First-principles data

Within HSE06, a zirconium atom occupying a silicon lattice site next to fluorine in an interstitial position in alpha-quartz SiO$_2$ (remark: Zr_Si–F_i can rearrange into a lower defect) is found to have a charge-state transition level (0/-1) referenced to the VBM of 1.94 eV and a charge-state transition level (0/-1) under the CBM of 5.85 eV.
A missing germanium atom in Ba$_2$Ge (No. 62) was studied in HSE06 (remark: further charges may be stable), where its charge-state transition level (+2/+1) referenced to the VBM equals 0.30 eV, its charge-state transition level (+2/+1) under the CBM equals 0.01 eV, its charge-state transition level (+1/0) referenced to the VBM equals 0.31 eV and its charge-state transition level (+1/0) under the CBM equals 0.00 eV.
A nitrogen atom occupying a selenium lattice site in YBiSe$_3$ (No. 11) (2e Wyckoff site, (x, y, z) = (0.98, 0.25, 0.66)) was studied in HSE06, where its charge-state transition level (+1/-1) referenced to the VBM equals 0.29 eV and its charge-state transition level (+1/-1) under the CBM equals 1.63 eV.
A missing oxygen atom in monazite-type LaVO$_4$ (4e Wyckoff site, (x, y, z) = (0.39, 0.22, 0.12)) was studied in HSE06 (remark: further charges may be stable), where its charge-state transition level (+2/+1) referenced to the VBM equals 3.11 eV and its charge-state transition level (+2/+1) under the CBM equals 2.04 eV.
Within HSE06, a neodymium atom occupying a zinc lattice site in MgZn$_7$O$_8$ (No. 8) (on the 2a site, fractional coordinates 0.09, 0, 0.67) (remark: further charges may be stable; 4f levels left out) is found to have a charge-state transition level (+1/0) referenced to the VBM of 2.77 eV and a charge-state transition level (+1/0) under the CBM of 0.04 eV.
N on O's site in Li2TaNbO6 (R3) (site 9b at 0.05 0.7 0.28) was studied in r2SCAN with HSE06 band edges, where its charge-state transition level (+3/+2) referenced to the VBM equals 1.89 eV and its charge-state transition level (+3/+2) under the CBM equals 3.22 eV.
Within r2SCAN, Li on the Zn site in In₀.₁₄₂₉Ga₀.₁₄₂₉Zn₀.₁₄₂₉O₀.₅₇₁₄ glass (site average) (remark: the same calculation in HSE06 failed its lab check; a learned potential made the glass) is found to have a charge-state transition level (0/-1) referenced to the VBM of 0.21 eV.
Copper on the mercury site in CuHg$_2$AlS$_4$ (No. 82) (Wyckoff site 2b, x = 0, y = 0, z = 0.5) was studied in DD-RSH-CAM (remark: further charges may be stable), where its charge-state transition level (0/-1) referenced to the VBM equals 1.31 eV and its charge-state transition level (0/-1) under the CBM equals 0.46 eV.
Within DD-RSH-CAM, a zirconium atom occupying an yttrium lattice site in Y$_3$CuGeS$_7$ (No. 173) is found to have a charge-state transition level (+1/0) referenced to the VBM of 2.22 eV, a charge-state transition level (+1/0) under the CBM of 1.05 eV, a charge-state transition level (0/-3) referenced to the VBM of 2.81 eV and a charge-state transition level (0/-3) under the CBM of 0.46 eV.
Al on Ge's site in Cs2GeCl6 (Fm-3m) was studied in DD-RSH-CAM, where its charge-state transition level (+1/-1) referenced to the VBM equals 2.47 eV and its charge-state transition level (+1/-1) under the CBM equals 3.02 eV.
A carbon atom occupying an oxygen lattice site in o'-P$_2$O$_5$ (No. 62) (8d site (0.13, 0.0, 0.29)) was studied in r2SCAN+rVV10 with HSE06 band edges, where its charge-state transition level (-1/-2) referenced to the VBM equals 5.04 eV and its charge-state transition level (-1/-2) under the CBM equals 2.40 eV.
Within r2SCAN+rVV10 with HSE06 band edges, a bromine atom occupying a tellurium lattice site in Ga$_2$Te$_5$ (No. 36) (on the 4a site, fractional coordinates 0, 0.14, 0.57) is found to have a charge-state transition level (+1/-1) referenced to the VBM of 0.93 eV and a charge-state transition level (+1/-1) under the CBM of 0.31 eV.
Selenium on the cadmium site in CdZn$_3$Se$_4$ (No. 115) was studied in DD-RSH-CAM, where its charge-state transition level (+2/+1) referenced to the VBM equals 0.24 eV, its charge-state transition level (+2/+1) under the CBM equals 2.46 eV, its charge-state transition level (+1/0) referenced to the VBM equals 0.73 eV, its charge-state transition level (+1/0) under the CBM equals 1.96 eV, its charge-state transition level (0/-1) referenced to the VBM equals 2.02 eV and its charge-state transition level (0/-1) under the CBM equals 0.68 eV.
Within DD-RSH-CAM, interstitial nitrogen in Ba$_4$TiN$_4$ (No. 2) is found to have a charge-state transition level (+1/0) referenced to the VBM of 0.82 eV, a charge-state transition level (+1/0) under the CBM of 1.09 eV, a charge-state transition level (0/-1) referenced to the VBM of 1.25 eV and a charge-state transition level (0/-1) under the CBM of 0.67 eV.
Within r2SCAN with HSE06 band edges, Sb on Ge's site in Hg2Ge2AsP3 (C2) is found to have a charge-state transition level (+1/0) referenced to the VBM of 0.49 eV and a charge-state transition level (+1/0) under the CBM of 0.00 eV.
F on Se's site in Ca2SiSe4 (Pnma) (site 4c at 0.41 0.25 0.25) was studied in r2SCAN+rVV10 with HSE06 band edges (remark: further charges may be stable), where its charge-state transition level (+1/-1) referenced to the VBM equals 2.01 eV and its charge-state transition level (+1/-1) under the CBM equals 1.45 eV.
Potassium on the copper site in KBi$_2$CuS$_4$ (No. 36) was studied in r2SCAN with HSE06 band edges, where its charge-state transition level (+1/0) referenced to the VBM equals 0.26 eV and its charge-state transition level (+1/0) under the CBM equals 1.24 eV.
Within HSE06, a missing phosphorus atom in α-ZnP$_2$ (No. 96) (Wyckoff site 8b, x = 0.01, y = 0.02, z = 0.37) is found to have a charge-state transition level (+1/0) referenced to the VBM of 0.92 eV, a charge-state transition level (+1/0) under the CBM of 1.22 eV, a charge-state transition level (0/-1) referenced to the VBM of 1.27 eV and a charge-state transition level (0/-1) under the CBM of 0.88 eV.
Within HSE06, a chlorine atom occupying an oxygen lattice site in Bi$_6$WO$_{12}$ (No. 148) (on the 18f position with (x, y, z) = (0.04, 0.17, 0.88)) (remark: further charges may be stable) is found to have a charge-state transition level (+1/0) referenced to the VBM of 2.89 eV and a charge-state transition level (+1/0) under the CBM of 0.44 eV.
Hydrogen in an interstitial position in rhombohedral double perovskite Ba$_2$BiSbO$_6$ was studied in HSE06, where its charge-state transition level (+1/-1) referenced to the VBM equals 2.44 eV and its charge-state transition level (+1/-1) under the CBM equals 0.43 eV.
Interstitial tellurium in trigonal Te (No. 152) was studied in r2SCAN+rVV10 with HSE06 band edges, where its charge-state transition level (+2/0) referenced to the VBM equals 0.13 eV and its charge-state transition level (+2/0) under the CBM equals 0.48 eV.
An arsenic atom occupying a sulfur lattice site in MgPSeS$_2$ (No. 12) was studied in r2SCAN+rVV10 with HSE06 band edges, where its charge-state transition level (+1/0) referenced to the VBM equals 0.67 eV, its charge-state transition level (+1/0) under the CBM equals 2.78 eV, its charge-state transition level (0/-1) referenced to the VBM equals 1.69 eV and its charge-state transition level (0/-1) under the CBM equals 1.76 eV.
Ge vacancy in MgGeP2 (I-42d) was studied in r2SCAN with HSE06 band edges (remark: further charges may be stable), where its charge-state transition level (+2/+1) referenced to the VBM equals 0.47 eV, its charge-state transition level (+2/+1) under the CBM equals 1.64 eV, its charge-state transition level (+1/0) referenced to the VBM equals 0.60 eV, its charge-state transition level (+1/0) under the CBM equals 1.50 eV, its charge-state transition level (0/-2) referenced to the VBM equals 1.87 eV and its charge-state transition level (0/-2) under the CBM equals 0.24 eV.
Within DD-RSH-CAM, silver in an interstitial position in anatase TiO$_2$ (remark: further charges may be stable) is found to have a charge-state transition level (+3/+2) referenced to the VBM of 1.92 eV, a charge-state transition level (+3/+2) under the CBM of 2.72 eV, a charge-state transition level (+2/+1) referenced to the VBM of 2.44 eV and a charge-state transition level (+2/+1) under the CBM of 2.20 eV.
Within r2SCAN with HSE06 band edges, a silicon atom occupying an aluminum lattice site in titanite-type CaAlTaO$_5$ (remark: further charges may be stable) is found to have a charge-state transition level (+1/0) referenced to the VBM of 4.82 eV and a charge-state transition level (+1/0) under the CBM of 0.73 eV.
A lead atom occupying a bismuth lattice site in β-AgBiSe$_2$ was studied in HSE06, where its charge-state transition level (0/-1) referenced to the VBM equals 0.00 eV and its charge-state transition level (0/-1) under the CBM equals 0.72 eV.
Within r2SCAN+rVV10 with HSE06 band edges, a missing strontium atom in Sr$_4$Se$_3$S (No. 166) (6c lattice site at (0, 0, 0.13) in reduced coordinates) is found to have a charge-state transition level (-1/-2) referenced to the VBM of 0.91 eV and a charge-state transition level (-1/-2) under the CBM of 2.18 eV.
Hydrogen in an interstitial position in PrHo$_3$S$_6$ (No. 11) was studied in DD-RSH-CAM (remark: 4f levels left out), where its charge-state transition level (+1/-1) referenced to the VBM equals 1.61 eV and its charge-state transition level (+1/-1) under the CBM equals 0.48 eV.
Within DD-RSH-CAM, a boron atom occupying a nitrogen lattice site in beta-Si$_3$N$_4$ (Wyckoff position 2c at (1/3, 2/3, 0.25)) is found to have a charge-state transition level (-1/-2) referenced to the VBM of 5.63 eV and a charge-state transition level (-1/-2) under the CBM of 1.28 eV.
A missing oxygen atom in MgBeO$_2$ (No. 33) (on the 4a site, fractional coordinates 0.11, 0.15, 0.43) was studied in HSE06 (remark: further charges may be stable), where its charge-state transition level (+2/+1) referenced to the VBM equals 3.24 eV, its charge-state transition level (+2/+1) under the CBM equals 3.31 eV, its charge-state transition level (+1/0) referenced to the VBM equals 4.02 eV and its charge-state transition level (+1/0) under the CBM equals 2.53 eV.
Nitrogen on the selenium site in Hf$_2$N$_2$Se (No. 194) was studied in r2SCAN with HSE06 band edges, where its charge-state transition level (0/-1) referenced to the VBM equals 0.01 eV and its charge-state transition level (0/-1) under the CBM equals 1.46 eV.
Within PBE0, an aluminum atom occupying a lanthanum lattice site next to a germanium atom occupying a lanthanum lattice site in hexagonal La$_2$O$_3$ (No. 164) is found to have a charge-state transition level (+1/-1) referenced to the VBM of 3.49 eV and a charge-state transition level (-1/-3) referenced to the VBM of 4.83 eV.